Crystal & Symmetry & Case & observed & Method & Remark & Theoretical bandgap [eV] \\
\hline
Sr$_{2}$SnS$_{3}$F$_{2}$ & Pnma, orthorhombic & on the r2SCAN structure & Sr2SnS3F2 (orthorhombic): band gap = 3.06 eV & B3LYP & - & 3.5 \\
CuInI2 & I-42d & - & - & HSE06+D3 & - & 1.9 \\
AlBNAs & Pmm2, orthorhombic & - & - & HSE & - & 0.0 \\
CaMg5La2 & I4/mmm & (100) surface, 12.4 Å film & - & HSE12 & - & 0.0 \\
LiCoPaO4 & Imma & - & - & HSE & - & 4.4 \\
Ga2O3 & Pbcn & - & Ga2O3 (β, monoclinic): band gap = 4.6 eV (direct, approximate) & HSE & - & 4.3 \\
CsAgSnCl$_{6}$ & P312, trigonal & - & - & TASK & - & 2.9 \\
CsBaPS$_{4}$ & Pnma, orthorhombic & - & - & HSE & - & 3.5 \\
MoAs$_{2}$ & Cmc2$_{1}$, orthorhombic & at 6 GPa & MoAs2 (C2/m) at ambient pressure: band gap = 0 eV (a metal, no gap) & HSE & - & 0.0 \\
LaPdAlGe$_{2}$ & I$\bar{4}$m2, tetragonal & - & - & r²SCAN & - & 0.0 \\
Cu$_{2}$OF$_{2}$ & C2/c, monoclinic & - & - & HSE & - & 3.8 \\
Rb$_{2}$PaIr$_{3}$O$_{12}$ & R$\bar{3}$m, rhombohedral & - & - & HSE & - & 0.7 \\
In$_{3}$GaO$_{6}$ & Ia$\bar{3}$, cubic & - & - & DD-r2SCANH with spin-orbit coupling & - & 3.7 \\
AgZn$_{2}$GaSe$_{4}$ & Pm, monoclinic & - & - & HSE & - & 0.6 \\
Cd$_{2}$HgZnSTe$_{3}$ & Amm2, orthorhombic & - & - & r²SCAN & - & 0.2 \\
In2AlGa2P4As & Cm & -2.4% uniaxial strain along [100] & - & HSE & - & 2.0 \\
Li$_{2}$GeS$_{3}$ & Cmc2$_{1}$, orthorhombic & - & - & HSE & - & 3.5 \\
TmNiO3 & P21/c & - & - & r2SCAN+U & 4f levels left out & 0.4 \\
Hg8Cd3WTe8S4 & Cm & - & - & HSE & - & 0.0 \\
CaLa$_{2}$ZrO$_{6}$ & R$\bar{3}$, rhombohedral & - & - & r2SCAN+D3(BJ)-ATM+SOC & - & 4.8 \\
Fr2KCmF6 & I4/m & - & - & HSE & - & 5.7 \\
RaCl$_{2}$·H$_{2}$O & Pnma, orthorhombic & - & - & r²SCAN & - & 5.6 \\
Rb$_{4}$CeAc$_{3}$S$_{8}$ & R$\bar{3}$m, rhombohedral & - & - & HSE & - & 3.3 \\
Y$_{3}$AuAl$_{3}$Ge$_{2}$ & P$\bar{6}$2m, hexagonal & (10$\bar{1}$0) surface plane, 6.0 Å film & - & GGA-PBEsol & - & 0.0 \\
YTa3O9 & P21/m & - & - & HSE & - & 4.9 \\
BeTi$_{4}$O$_{9}$ & C2/c, monoclinic & - & - & DD-RSH-CAM & - & 5.0 \\
YGa2Si2 & P-3m1 & - & - & GGA-PBEsol & - & 0.0 \\
TiVO$_{4}$(NO$_{3}$) & P2$_{1}$/m, monoclinic & - & - & r2SCAN+rVV10 & - & 2.2 \\
Y$_{3}$ScO$_{6}$ & R3, rhombohedral & +0.8% uniaxial strain along [0001] & - & HSE & - & 6.3 \\
Heusler Ru2HfSn & Fm-3m & - & - & vdW-DF2 & - & 0.0 \\
C$_{10}$H$_{16}$O$_{4}$ & P$\bar{1}$, triclinic & - & - & r2SCAN+rVV10 & - & 5.9 \\
BaRh$_{2}$Sn & R$\bar{3}$m, rhombohedral & +1.5% uniaxial strain along [0001], other dimensions held & - & HSE & - & 0.0 \\